r2SCAN+rVV10 predicts that Ca3Bi2Sb (space group P63/mcm) has a bulk modulus of 39 GPa.
DFT-r2SCAN predicts that CdSbS2Cl (space group Pnma) has a band center of the strongest IR absorption of 100 cm^-1, an IR intensity of the most intense mode of 1014 km/mol, an IR intensity summed over all modes of 2229 km/mol and a largest ω_LO among the polar modes of 340 cm^-1.